DFT results

- HfO₂-doped TiO₂ glass (12 mol% HfO₂): DFT-r2SCAN (remark: a learned potential made the glass) static relative permittivity ε_r 29.081
- BaAg2ZrF8 (P2/m): r²SCAN shifted to the HSE06 gap n (λ = 589 nm, E at 39° to a) 1.57, RI at 589 nm (along b) 1.60, index of refraction at 589 nm for light polarized 44° from the c-axis 1.61